Computed values

| formula | symmetry | method | remark | result |
|---|---|---|---|---|
| AgSeO4 | Pnma | r2SCAN | - | total spin moment 0.00 μB per formula unit |
| AlSiS | R-3m | r2SCAN | - | total spin moment per formula unit 0.00 μB |
| SrAu2F8 | I422 | r2SCAN | - | magnetic moment 0.00 μB/formula unit |
| Co8InSiAl6 | Fmmm | r2SCAN | another spin order may be lower | total spin moment 2.89 μB/formula unit |